SiGe3 (space group Imm2) by SevenNet-0 (machine-learned potential) → cell volume 364.1 Å³, number of atoms in the cell 16
InAl5P2As4 (space group P3m1) by GGA-PBEsol → unit cell volume 274.5 Å³, number of atoms in the cell 12
MgHg3Se3Te (space group P3m1, #156) by PET-OMAD-S+D3(BJ) (machine-learned potential) → cell volume 228.3 Å³, number of formula units Z 1
Na4Zn (space group I4/mmm, #139) by GGA-PBEsol → cell volume (Z = 2) 301.5 Å³
Nb6AlBi (space group P4/mmm, #123) by GGA-PBEsol → unit cell volume 458.2 Å³, number of atoms in the cell 24
InSb3Se2Te4 (space group Cm) by PET-MAD-S 1.6 (machine-learned potential) → unit-cell volume 636.5 Å³, number of formula units Z 2
BaB2O4 (space group C2) by r²SCAN → conventional cell volume 197.3 Å³, number of formula units Z 2, volume per atom 14.09 Å³
Ac2ZnPb (space group Fm-3m, #225) by PET-OMat-S (machine-learned potential) → volume of the conventional unit cell 535.4 Å³, number of atoms in the cell 16
C4H8ClNO2S (space group P21/c, #14) by r2SCAN+rVV10 → unit cell volume (Z = 4) 695.0 Å³
Ta6HfRu (space group I4/mmm) by PET-MAD-S 1.6 (machine-learned potential) → unit cell volume (Z = 2) 283.3 Å³, volume per atom 17.70 Å³
CaF2-type PtGa2 by r²SCAN → volume of the unit cell (Z = 4) 209.0 Å³
Ag2MnInS4 (space group I-4, #82) by r²SCAN → unit cell volume (Z = 2) 369.1 Å³
α-Ga by r2SCAN+rVV10 → unit-cell volume (8 atoms) 151.4 Å³, volume per atom 18.92 Å³
1T-MnO2 (space group P-3m1) by r²SCAN → conventional cell volume 33.06 Å³, number of atoms in the cell 3
Yb (space group Im-3m, #229) by r2SCAN+D3(BJ) → unit cell volume 73.78 Å³, number of atoms in the cell 2, volume per atom 36.89 Å³
CuGeNO (space group Pmc21, #26) by HSE → conventional cell volume (Z = 2) 107.9 Å³
Sr5Nb4O15 (space group P-3c1, #165) by revPBE+D3 → cell volume V 640.8 Å³, number of formula units Z 2, volume per atom 13.35 Å³
BaSrMg2Ta2N6 (space group Pmmn, #59) by r²SCAN → cell volume 347.3 Å³, number of formula units Z 2
Co3Fe6Ga3O16 (space group Pm) by r2SCAN+U → volume of the unit cell 294.3 Å³, number of formula units Z 1, volume per atom 10.51 Å³
ZrTe (space group P4/nmm) by PET-OMat-S (machine-learned potential) → cell volume 104.8 Å³, number of atoms in the cell 4
Hf2Ir5Mn (space group Amm2, #38) by GGA-PBEsol → unit cell volume 241.4 Å³, number of formula units Z 2, volume per atom 15.09 Å³
Ag2TlSe2 (space group I4/mmm, #139) by GGA-PBEsol → unit cell volume 229.7 Å³, number of atoms in the cell 10
NbN (space group P63mc, #186) by MACE-MPA-0 (machine-learned potential) → cell volume (4 atoms) 51.85 Å³, volume per atom 12.96 Å³
PbTiO3 (space group R-3, #148) by r²SCAN → unit-cell volume (hexagonal axes) 490.8 Å³, number of atoms in the cell 30